- Pd2AgCu2In [P-6m2]: SevenNet-l3i5 (machine-learned potential) volume 15.6 Å^3/atom
- intermetallic PdNi₃Sn₃ [Cm]: PET-OMat-S (machine-learned potential) volume 17.2 Å^3/atom
- intermetallic Ti₂NiZn₅ [I4/mmm], -1% biaxial strain in the (110) plane: HSE06 volume 14.1 Å^3/atom
- strontium manganese chromium oxide Sr₂MnCrO₆ [P4/mmm]: r2SCAN+U volume 11.1 Å^3/atom
- K2NaInI4 [P2/m], +1.5% uniaxial strain along [010]: mBEEF volume 43.0 Å^3/atom
- Y3Co2Zn4 [P-6]: PBEsol volume 17.6 Å^3/atom
- lithium uranium sulfide Li₄US₄ [C2/m]: r2SCAN volume 20.8 Å^3/atom
- intermetallic CaPd [Pm3̄m]: BEEF-vdW volume 22.8 Å^3/atom
- nickel titanium sulfide NiTi₂S₄ [C2/m]: r2SCAN volume 16.3 Å^3/atom
- YbPdAl2 [Cmcm]: r2SCAN volume 19.0 Å^3/atom
- Sc2GaAlN4 [I-4], +1.6% biaxial strain in the (001) plane: r2SCAN volume 12.7 Å^3/atom
- ZrFeAs [I4/mmm]: r2SCAN volume 16.2 Å^3/atom
- BaSr3Cd2Sb4 [Cm]: SevenNet-0 (machine-learned potential) (remark: doubtful: it relaxed to a cell whose proportions differ from the given one's by over 8%) volume 36.4 Å^3/atom
- Cs3NaIrO6 [R-3c]: r2SCAN volume 19.6 Å^3/atom
- zinc indium aluminum telluride ZnInAlTe₄ [I4̄]: r2SCAN+rVV10 volume 32.1 Å^3/atom
- magnesium gold zinc selenide MgAuZn₂Se₄ [I4̄2m]: HISS volume 24.1 Å^3/atom